Computed values

cubic hafnium disulphide in No. 227 was studied in HSE06+SOC, where its undoped Seebeck coefficient (900 K) equals -373 μV/K.

galena (PbS) in Fm-3m was studied in r²SCAN+SOC (remark: The undoped crystal's own electrons and holes change the coefficient by 10 μV/K or more up to 10¹⁸ per cm³ at 300 K, up to 10¹⁹ at 600 K and up to 10¹⁹ at 900 K, and the second set's often at heavier doping and lower temperature too. Those values hang on the gap, and on giving electrons and holes the same relaxation time. r2SCAN usually makes a gap too narrow. HSE06 gives these bands a gap of 0.29 eV), where its undoped Seebeck coefficient (300 K) equals 5 μV/K, its undoped Seebeck coefficient (600 K) equals 3 μV/K and its undoped Seebeck coefficient (900 K) equals 3 μV/K.

monoclinic As2TeSe2 in No. 12 was studied in HSE06+SOC, where its undoped Seebeck coefficient (600 K) equals -487 μV/K and its undoped Seebeck coefficient (900 K) equals -365 μV/K.

Within r²SCAN+SOC, tetragonal CaZnSbF in No. 129 (remark: The undoped crystal's own electrons and holes change the coefficient by 10 μV/K or more up to 10¹⁹ per cm³ at 600 K and up to 10¹⁹ at 900 K, and the second set's often at heavier doping and lower temperature too. Those values, of which some even have their sign reversed, hang on the gap, and on giving electrons and holes the same relaxation time. r2SCAN usually makes a gap too narrow. HSE06 gives these bands a gap of 0.76 eV) is found to have a undoped Seebeck coefficient (a, 300 K) of -224 μV/K, a undoped Seebeck coefficient (a, 600 K) of -111 μV/K, a undoped Seebeck coefficient (a, 900 K) of -53 μV/K, a undoped Seebeck coefficient (c, 300 K) of -711 μV/K, a undoped Seebeck coefficient (c, 600 K) of -356 μV/K and a undoped Seebeck coefficient (c, 900 K) of -229 μV/K.